## C7H8O4 (#14)
r2SCAN+rVV10 results
C 2p orbital occupancy per atom: 2.7
VBM-referenced center of mass of the occupied C 2p partial DOS: -3.87 eV
H 1s orbital occupancy per atom: 0.8
VBM-referenced center of mass of the occupied H 1s partial DOS: -4.07 eV
O 2p orbital occupancy per atom: 4.3
VBM-referenced center of mass of the occupied O 2p partial DOS: -3.58 eV